- La2N in R-3m: r²SCAN+rVV10 bare Drude plasma energy 1.97 eV, lowest bare plasma energy over all polarisations 1.65 eV, lowest-energy plasmon 6.99 eV, plasmonic quality factor −ε1/ε2 at 633 nm 0.48, solar energy absorption of an opaque layer 50 %, light transmittance τv of a 10 nm layer 51 %
- Ga4Zn3IrSr2 in P-4m2: r²SCAN bare Drude plasma energy 4.96 eV, lowest bare plasma energy over all polarisations 3.07 eV, lowest-energy plasmon 12.82 eV, plasmonic quality factor −ε1/ε2 at 633 nm 1.0, solar energy absorption of an opaque layer 34 %, light transmittance τv of a 10 nm layer 35 %
- BaAg3Sn2 in C2/m: r²SCAN bare Drude plasma energy 3.67 eV, lowest bare plasma energy over all polarisations 2.53 eV, lowest-energy plasmon 10.10 eV, solar energy absorption of an opaque layer 46 %, light transmittance τv of a 10 nm layer 31 %, energy width ΔE of the hyperbolic window 0.00 eV
- GaPtMn in P-6m2: r²SCAN bare Drude plasma energy 6.03 eV, lowest bare plasma energy over all polarisations 5.13 eV, lowest-energy plasmon 14.55 eV, solar energy absorption of an opaque layer 42 %, light transmittance τv of a 10 nm layer 28 %, energy width ΔE of the hyperbolic window 0.00 eV
- BiPd5Se2 in I4/mmm: r²SCAN+rVV10 bare Drude plasma energy 4.36 eV, lowest bare plasma energy over all polarisations 2.45 eV, lowest-energy plasmon 13.32 eV, solar energy absorption of an opaque layer 45 %, light transmittance τv of a 10 nm layer 20 %, energy width ΔE of the hyperbolic window 0.00 eV
- IrNi6W in Fmmm: r²SCAN bare Drude plasma energy 3.14 eV, lowest bare plasma energy over all polarisations 2.82 eV, plasmonic quality factor −ε1/ε2 at 633 nm 0.28, solar energy absorption of an opaque layer 30 %, light transmittance τv of a 10 nm layer 13 %, energy width ΔE of the hyperbolic window 0.00 eV
- InPt2SrGe in P21/m: r²SCAN bare Drude plasma energy 4.54 eV, lowest bare plasma energy over all polarisations 4.01 eV, lowest-energy plasmon 12.80 eV, plasmonic quality factor −ε1/ε2 at 633 nm 0.46, solar energy absorption of an opaque layer 37 %, light transmittance τv of a 10 nm layer 32 %
- SnIn3Au4Sr2 in P-4m2: r²SCAN bare Drude plasma energy 4.74 eV, lowest bare plasma energy over all polarisations 2.74 eV, lowest-energy plasmon 10.70 eV, plasmonic quality factor −ε1/ε2 at 633 nm 1.0, solar energy absorption of an opaque layer 30 %, light transmittance τv of a 10 nm layer 33 %